Simulation summary

Calculations on Ni6RhPt in P4/mmm with r²SCAN yield an unscreened free-carrier plasma energy ħω_p of 6.34 eV, a minimum unscreened plasma energy over polarizations of 6.25 eV, a plasmonic quality factor −ε1/ε2 at 633 nm of 0.55, a solar absorptance of an opaque sample of 27 %, a visible light transmittance of a 10 nm film of 16 % and a spectral width of the hyperbolic regime of 0.00 eV. With r2SCAN+rVV10 with HSE06 band edges, we obtain for Sb on Ge's site in Hg2GeSiAs4 in I-4 (in the growth that favours it most) a midgap formation energy of 0.40 eV. With r2SCAN+rVV10, we obtain for GaAl2As3 in P6_3mc a V/N of 22.6 Å^3/atom. With MACE-MPA-0 (machine-learned potential), we obtain for Ag3AlS4 in I-42m (remark: without LO-TO splitting) a highest phonon wavenumber at q = 0 (without LO–TO splitting) of 402 cm-1.